DFT results

Q: What does hybrid DFT (HSE06) give for Sr4RuO6 (R-3c, No. 167)?
A: The highest vibration at Γ, without the longitudinal shift, in HSE06 is 601 cm⁻¹, the strength of the strongest infrared line in HSE06 is 2172 km/mol per formula unit, the strength per volume of all the infrared lines in HSE06 is 48.59 km/mol per Å³ and the share of the strongest infrared line in the strength of all, in HSE06 is 28 %.